DFT results

pyrochlore Pr2Zr2O7 by DFT (r2SCAN) -> mean phonon frequency (Pr) 122 cm-1, mean phonon frequency (Zr) 219 cm-1, mean phonon frequency (O) 401 cm-1
A15 Mo3Sn [Pm-3n] by DFT (r2SCAN) -> mean phonon frequency (Mo) 183 cm-1, mean phonon frequency (Sn) 173 cm-1
Sr3RuO6 [R-3] by DFT (r2SCAN) -> mean phonon frequency 293 cm-1, Debye temperature of the mean phonon frequency 563 K, widest phonon gap 52 cm-1, zero point energy 54.6 meV/atom, isochoric specific heat at 298 K 0.448 J/(g K)
beta-FeSO4 by r2SCAN+U -> mean phonon frequency (Fe) 187 cm-1, mean phonon frequency (S) 692 cm-1, mean phonon frequency (O) 518 cm-1
CuTaF6 [R-3] by DFT (r2SCAN) -> mean phonon frequency (Cu) 111 cm-1, mean phonon frequency (Ta) 170 cm-1, mean phonon frequency (F) 292 cm-1
rhabdophane-type YPO4 by DFT (r2SCAN) -> mean phonon frequency (Y) 177 cm-1, mean phonon frequency (P) 657 cm-1, mean phonon frequency (O) 507 cm-1
RbSr4(BO3)3 [Ama2] by DFT (r2SCAN) -> mean phonon frequency (Rb) 96 cm-1, mean phonon frequency (Sr) 147 cm-1, mean phonon frequency (B) 887 cm-1, mean phonon frequency (O) 447 cm-1
NaLa(CO3)2 [Pmc2_1] by DFT (r2SCAN) -> mean phonon frequency (Na) 190 cm-1, mean phonon frequency (La) 135 cm-1, mean phonon frequency (C) 1009 cm-1, mean phonon frequency (O) 497 cm-1
MgHgTe2 [P-4m2] by r2SCAN+rVV10 -> mean phonon frequency (Mg) 228 cm-1, mean phonon frequency (Hg) 58 cm-1, mean phonon frequency (Te) 101 cm-1
CaHPO3·H2O [P21/c] by r2SCAN+rVV10 -> mean phonon frequency (Ca) 217 cm-1, mean phonon frequency (H) 1609 cm-1, mean phonon frequency (P) 586 cm-1, mean phonon frequency (O) 454 cm-1
TlErTe2 [R-3m] by r2SCAN+rVV10 -> mean phonon frequency (Tl) 44 cm-1, mean phonon frequency (Er) 92 cm-1, mean phonon frequency (Te) 97 cm-1
SrMnGe [P4/nmm] by r2SCAN+rVV10 -> mean phonon frequency 140 cm-1, Debye temperature of the mean phonon frequency 268 K, widest phonon gap 0 cm-1, zero point energy 26.0 meV/atom, isochoric specific heat at 298 K 0.334 J/(g K)
MgCd4Se5 [I-4] by r2SCAN+rVV10 -> mean phonon frequency (Mg) 250 cm-1, mean phonon frequency (Cd) 99 cm-1, mean phonon frequency (Se) 146 cm-1
(NH4)2SrFe(CN)6·2H2O [C2/c] by r2SCAN+rVV10 -> mean phonon frequency (Sr) 128 cm-1, mean phonon frequency (Fe) 355 cm-1, mean phonon frequency (C) 740 cm-1, mean phonon frequency (O) 340 cm-1, mean phonon frequency (N) 542 cm-1, mean phonon frequency (H) 1691 cm-1
CuHg2AlSe4 [I-4] by r2SCAN+rVV10 -> mean phonon frequency 145 cm-1, Debye temperature of the mean phonon frequency 277 K, widest phonon gap 128 cm-1, zero point energy 26.9 meV/atom, isochoric specific heat at 298 K 0.234 J/(g K)
Hg2CdTe2S [Cmc2_1] by r2SCAN+rVV10 -> mean phonon frequency (Hg) 58 cm-1, mean phonon frequency (Cd) 94 cm-1, mean phonon frequency (Te) 109 cm-1, mean phonon frequency (S) 237 cm-1
Sb2O3 [Pccn] by DFT (r2SCAN) -> mean phonon frequency (Sb) 157 cm-1, mean phonon frequency (O) 410 cm-1
VMn [Pm-3m] by DFT (r2SCAN) -> mean phonon frequency (V) 237 cm-1, mean phonon frequency (Mn) 205 cm-1
MgPtTaO6 [P4_2nm] by DFT (r2SCAN) -> mean phonon frequency (Mg) 315 cm-1, mean phonon frequency (Pt) 208 cm-1, mean phonon frequency (Ta) 133 cm-1, mean phonon frequency (O) 454 cm-1
Sr3Fe2O5 [Immm] by r2SCAN+U -> mean phonon frequency (Sr) 145 cm-1, mean phonon frequency (Fe) 222 cm-1, mean phonon frequency (O) 345 cm-1
alpha-Y2NCl3 by DFT (r2SCAN) -> mean phonon frequency (Y) 165 cm-1, mean phonon frequency (N) 489 cm-1, mean phonon frequency (Cl) 164 cm-1
Ba2TaO4 [I4/mmm] by DFT (r2SCAN) -> mean phonon frequency (Ba) 102 cm-1, mean phonon frequency (Ta) 171 cm-1, mean phonon frequency (O) 364 cm-1
ZnWN2 [P6_3mc] by DFT (r2SCAN) -> mean phonon frequency (Zn) 180 cm-1, mean phonon frequency (W) 217 cm-1, mean phonon frequency (N) 591 cm-1
monoclinic La2SiO5 by DFT (r2SCAN) -> mean phonon frequency (La) 134 cm-1, mean phonon frequency (Si) 568 cm-1, mean phonon frequency (O) 429 cm-1
YRh2B2C [I4/mmm] by DFT (r2SCAN) -> mean phonon frequency (Y) 118 cm-1, mean phonon frequency (Rh) 184 cm-1, mean phonon frequency (B) 540 cm-1, mean phonon frequency (C) 570 cm-1
Cd3ZnS4 [P-43m] by DFT (r2SCAN) -> mean phonon frequency (Cd) 100 cm-1, mean phonon frequency (Zn) 141 cm-1, mean phonon frequency (S) 254 cm-1
La2Co2AlC [Immm] by DFT (r2SCAN) -> mean phonon frequency (La) 93 cm-1, mean phonon frequency (Co) 186 cm-1, mean phonon frequency (Al) 250 cm-1, mean phonon frequency (C) 525 cm-1
scheelite-type BaWO4 by DFT (r2SCAN) -> mean phonon frequency (Ba) 102 cm-1, mean phonon frequency (W) 191 cm-1, mean phonon frequency (O) 438 cm-1
Sr2Cu3O5 [Cmmm] by DFT (r2SCAN) -> mean phonon frequency (Sr) 146 cm-1, mean phonon frequency (Cu) 218 cm-1, mean phonon frequency (O) 371 cm-1
InAlO3 [Pnma] by DFT (r2SCAN) -> mean phonon frequency (In) 168 cm-1, mean phonon frequency (Al) 414 cm-1, mean phonon frequency (O) 476 cm-1